Computed values

| crystal | functional | interfacial energy [J/m^2] |
|---|---|---|
| Ca5Ge3 on SiGe(110) | r²SCAN | 0.344 |